According to r²SCAN+rVV10, tetragonal Br2 Cs1 F2 K1 [I4mm, No. 107] has a DOS effective mass m$_d$* of the conduction band of 1.7 m_e, a N$_C$ (300 K) of 5.6e+19 cm⁻³, an energy difference between the first and second conduction bands of 2.74 eV, a hole mass of 2.3 m_e, a hole density-of-states effective mass of 8.1 m_e and an effective valence band density of states (300 K) of 5.8e+20 cm⁻³.
At the r²SCAN+U level, orthorhombic Co1 Dy1 O3 [Pnma, No. 62] shows a DOS effective mass m$_d$* of the conduction band of 3.0 m_e, a N$_C$ (300 K) of 1.3e+20 cm⁻³, an energy difference between the first and second conduction bands of 0.00 eV, a hole mass of 6.2 m_e, a hole density-of-states effective mass of 21 m_e and an effective valence band density of states (300 K) of 2.3e+21 cm⁻³.
According to r²SCAN+rVV10, rhombohedral Ba10 Cl4 I1 N5 [R$\bar{3}$m, No. 166] has a DOS effective mass m$_d$* of the conduction band of 1.4 m_e, a N$_C$ (300 K) of 4.1e+19 cm⁻³, an energy difference between the first and second conduction bands of 0.04 eV, a hole mass of 2.5 m_e, a hole density-of-states effective mass of 5.2 m_e and an effective valence band density of states (300 K) of 3e+20 cm⁻³.
According to r2SCAN, K3Al2(PO4)3 [Pna21] has a DOS effective mass m$_d$* of the conduction band of 0.55 m_e, a N$_C$ (300 K) of 1e+19 cm⁻³, an energy difference between the first and second conduction bands of 0.38 eV, a hole density-of-states effective mass of 22 m_e, an effective valence band density of states (300 K) of 2.5e+21 cm⁻³ and an energy spacing of the two uppermost valence bands of 0.00 eV.
According to r²SCAN+rVV10, monoclinic Rb2 S4 Sr1 Th1 [P2/m, No. 10] has a DOS effective mass m$_d$* of the conduction band of 0.92 m_e, a N$_C$ (300 K) of 2.2e+19 cm⁻³, an energy difference between the first and second conduction bands of 0.92 eV, a hole mass of 1.3 m_e, a hole density-of-states effective mass of 1.6 m_e and an effective valence band density of states (300 K) of 5.3e+19 cm⁻³.
According to r2SCAN, triclinic Ag1 Ca1 F6 [P$\bar{1}$, No. 2] has a DOS effective mass m$_d$* of the conduction band of 13 m_e, a N$_C$ (300 K) of 1.2e+21 cm⁻³, a spacing of the two lowest conduction bands in the spin channel of the CBM of 0.00 eV, a hole mass of 1.7 m_e, a hole density-of-states effective mass of 6.9 m_e and an effective valence band density of states (300 K) of 4.5e+20 cm⁻³.
At the r²SCAN+U+rVV10 level, monoclinic Br4 Cl4 Ga2 Mn1 [C2/m, No. 12] shows a DOS effective mass m$_d$* of the conduction band of 0.59 m_e, a N$_C$ (300 K) of 1.1e+19 cm⁻³, a spacing of the two lowest conduction bands in the spin channel of the CBM of 0.44 eV, a hole mass of 16 m_e, a hole density-of-states effective mass of 12 m_e and an effective valence band density of states (300 K) of 1.1e+21 cm⁻³.
At the r²SCAN+U level, monoclinic Ca2 La1 O6 U1 [Pc, No. 7] shows a DOS effective mass m$_d$* of the conduction band of 4.0 m_e, a N$_C$ (300 K) of 2e+20 cm⁻³, a spacing of the two lowest conduction bands in the spin channel of the CBM of 0.00 eV, a separation between the spin-up and spin-down conduction band minima of 0.16 eV, a hole density-of-states effective mass of 25 m_e and an effective valence band density of states (300 K) of 3.2e+21 cm⁻³.
According to r2SCAN, orthorhombic O4 Sn3 [Pbam, No. 55] has a DOS effective mass m$_d$* of the conduction band of 1.4 m_e, a N$_C$ (300 K) of 4e+19 cm⁻³, an energy difference between the first and second conduction bands of 0.00 eV, a hole mass of 0.89 m_e, a hole density-of-states effective mass of 1.4 m_e and an effective valence band density of states (300 K) of 4.4e+19 cm⁻³.
According to r²SCAN+U+rVV10, serpentine Co$_3$Si$_2$O$_5$(OH)$_4$ [P31m, No. 157] has a DOS effective mass m$_d$* of the conduction band of 0.47 m_e, a N$_C$ (300 K) of 8.2e+18 cm⁻³, a spacing of the two lowest conduction bands in the spin channel of the CBM of 0.26 eV, a hole mass of 6.6 m_e, a hole density-of-states effective mass of 12 m_e and an effective valence band density of states (300 K) of 9.8e+20 cm⁻³.
According to r2SCAN, rhombohedral Ba2 Bi1 O6 Yb1 [R$\bar{3}$, No. 148] has a DOS effective mass m$_d$* of the conduction band of 7.6 m_e, a N$_C$ (300 K) of 5.2e+20 cm⁻³, a spacing of the two lowest conduction bands in the spin channel of the CBM of 1.13 eV, a hole mass of 3.2 m_e, a hole density-of-states effective mass of 4.5 m_e and an effective valence band density of states (300 K) of 2.4e+20 cm⁻³.
At the r²SCAN+rVV10 level, rhombohedral Br1 Cd1 Sb1 Sr1 [R$\bar{3}$m, No. 166] shows a DOS effective mass m$_d$* of the conduction band of 0.33 m_e, a N$_C$ (300 K) of 4.8e+18 cm⁻³, an energy difference between the first and second conduction bands of 0.95 eV, a hole mass of 0.66 m_e, a hole density-of-states effective mass of 1.6 m_e and an effective valence band density of states (300 K) of 5.2e+19 cm⁻³.